DFT results

[the study of adsorption in HSE06+D4 (starting from r2SCAN's structures)] (101)-oriented BaCaSi surface in Pnma, orthorhombic (remark: at this coverage): adsorption energy of H by HSE06+D4 = -0.49 eV